Computed values

With r²SCAN, we obtain for Ge4MnNiY2 (space group Amm2) a cell volume of 297.0 Å³ and a number of atoms in the cell of 16.
With r²SCAN, we obtain for Cl9Cs3Lu2 (space group P-3m1) a unit cell volume of 447.9 Å³ and a number of atoms in the cell of 14.
Calculations on As2NiO6 (space group P-31m) with r²SCAN+U yield a unit cell volume (Z = 1) of 87.84 Å³.
Calculations on PbTe (space group P6_3/mmc) with PBEsol yield a volume of the unit cell of 135.0 Å³ and a number of formula units Z of 2.
Calculations on GeO8Si3 (space group P3m1) with MACE-MPA-0+D3(BJ) (machine-learned potential) yield a conventional cell volume of 217.3 Å³ and a number of formula units Z of 1.
With SevenNet-l3i5 (machine-learned potential), we obtain for Co2NiTa (space group I-4m2) a unit cell volume (8 atoms) of 98.00 Å³.
With vdW-DF-cx, we obtain for Sr2Pd3Ge (space group R-3m) a unit cell volume (hexagonal axes, 18 atoms) of 359.3 Å³ and a volume per atom of 19.96 Å³.
With r²SCAN, we obtain for MgN2Zr (space group R-3m) a unit cell volume (hexagonal axes, Z = 3) of 137.3 Å³.
With r²SCAN, we obtain for N3TaV2 (space group Cm) a conventional cell volume (12 atoms) of 112.6 Å³.
Calculations on D022 Al3Ta (space group I4/mmm) with vdW-DF yield a volume of the conventional unit cell of 131.0 Å³, a number of atoms in the cell of 8 and a volume per atom of 16.37 Å³.
Calculations on KLiO4S (space group P6_3) with PBE yield a volume of the unit cell of 206.4 Å³ and a number of atoms in the cell of 14.
With r²SCAN, we obtain for Pd25Ge9 (space group P-3) a conventional cell volume of 505.6 Å³ and a number of atoms in the cell of 34.
With rVV10, we obtain for AgCu3S4Tl4 (space group I-42m) a unit cell volume of 533.9 Å³, a number of formula units Z of 2 and a volume per atom of 22.24 Å³.
Calculations on Al2Fe3Sn (space group P-3m1) with LDA yield a unit cell volume of 73.37 Å³ and a number of atoms in the cell of 6.
With r²SCAN+U, we obtain for CuPtO2 (space group Pmmm) a cell volume of 47.76 Å³ and a number of atoms in the cell of 4.
Calculations on PdPtSe4 (space group C2/m) with r²SCAN+rVV10 yield a unit-cell volume (Z = 2) of 244.0 Å³.
Calculations on Na6ZnSn2 (space group C2/m) with r²SCAN yield a volume of the conventional unit cell (Z = 2) of 504.7 Å³.
Calculations on Al2AsGa6P2Sb5 (space group Cm) with PET-OMAD-S (machine-learned potential) yield a volume of the unit cell (32 atoms) of 817.7 Å³.
With r²SCAN, we obtain for Sn5TaO8 (space group P-4b2) a unit cell volume (28 atoms) of 482.2 Å³.
With r²SCAN, we obtain for La2Mg3Rh2 (space group C2/m) a conventional cell volume (14 atoms) of 321.2 Å³.
Calculations on BIn5N6 (space group Cm) with GFN1-xTB (tight binding) yield a volume of the conventional unit cell of 360.7 Å³ and a number of formula units Z of 2.
With PBEsol, we obtain for La2CuIrAs2O2 (space group P-4m2) a conventional cell volume (Z = 1) of 141.3 Å³.
With r²SCAN, we obtain for AgLa2Pt4Zn3 (space group C222) a unit cell volume of 395.9 Å³, a number of atoms in the cell of 20 and a volume per atom of 19.79 Å³.
Calculations on Al3Co2Cu2Pt (space group Pmm2) with MACE-MPA-0 (machine-learned potential) yield a unit-cell volume (8 atoms) of 101.1 Å³.
Calculations on Al3InSb4 (space group P-43m) with r²SCAN yield a cell volume of 246.7 Å³ and a number of formula units Z of 1.
With r²SCAN, we obtain for Cl6HgPb2 (space group I4/mmm) a unit cell volume of 500.4 Å³ and a number of atoms in the cell of 18.
Calculations on Fe7Pd (space group Im-3m) with HSE06 yield a conventional cell volume (Z = 2) of 203.8 Å³.
Calculations on AlPdPt2Ti3Zn2 (space group Amm2) with r²SCAN yield a cell volume (18 atoms) of 270.0 Å³ and a volume per atom of 15.00 Å³.
Calculations on antiperovskite BiNSr3 with r²SCAN+rVV10 yield a unit cell volume (Z = 1) of 140.5 Å³ and a volume per atom of 28.10 Å³.
With MACE-MPA-0 (machine-learned potential), we obtain for Nd2O2Se (space group P-3m1) a conventional cell volume (Z = 1) of 98.20 Å³.
Calculations on RuIrCo (space group Imm2) with PBE yield a conventional cell volume of 78.06 Å³ and a number of atoms in the cell of 6.
Calculations on La3TaSb5 (space group P63/mcm) with r²SCAN yield a conventional cell volume of 504.7 Å³, a number of formula units Z of 2 and a volume per atom of 28.04 Å³.